{"compound": "gadolinium tetraboride", "space_group": "#127", "method": "r2SCAN", "λ_dip (reflectance) [nm]": 440, "reflectivity at the dip wavelength [%]": 29}
{"compound": "intermetallic Rh2TiIn", "space_group": "#225", "method": "r2SCAN", "λ_dip (reflectance) [nm]": 560, "reflectivity at the dip wavelength [%]": 42}
{"compound": "intermetallic Mg6IrIn2", "space_group": "#189", "method": "r2SCAN", "λ_dip (reflectance) [nm]": 510, "reflectivity at the dip wavelength [%]": 64}
{"compound": "Sr2MgNi3As4", "space_group": "P-4m2", "method": "r2SCAN", "λ_dip (reflectance) [nm]": 560, "reflectivity at the dip wavelength [%]": 21}